Formula; Space group; Method; Reflectance (450 nm) [%]; Reflectance (550 nm) [%]; Reflectance (633 nm) [%]; Reflectance (650 nm) [%]
ScMgZnGa; F-43m; DFT (r2SCAN); 57; 52; 48; 49
Pr2Mn3Cu9As7; P-6; DFT (r2SCAN); 49; 52; 53; 53
La2MgIr5B2; P4/mbm; DFT (r2SCAN); 46; 51; 51; 51
ordered Mg1.5Zn0.5Pt; Cmmm; DFT (r2SCAN); 72; 77; 82; 82
ScAg6Si2; P4/mmm; DFT (r2SCAN); 55; 52; 56; 58
Zr2RhAl3; R-3m; DFT (r2SCAN); 48; 53; 60; 61
YBiS; P4/nmm; r2SCAN+rVV10; 34; 35; 67; 68
BaSrSn3; Cmcm; DFT (r2SCAN); 46; 39; 43; 44
MnCuZnGa; F-43m; DFT (r2SCAN); 46; 50; 49; 48
Zr2Ti; Cmcm; DFT (r2SCAN); 62; 61; 61; 60
Y4AlTeSe2; P2/m; r2SCAN+rVV10; 31; 36; 41; 42
HfVFe4; F-43m; DFT (r2SCAN); 54; 66; 62; 63
Ni2TiGa; P63/mmc; DFT (r2SCAN); 53; 57; 55; 54
CuInO3; R3m; DFT (r2SCAN); 29; 28; 25; 26
CaIr4B4; P42/nmc; DFT (r2SCAN); 53; 51; 53; 53
ZnP; P-1; DFT (r2SCAN); 40; 37; 36; 36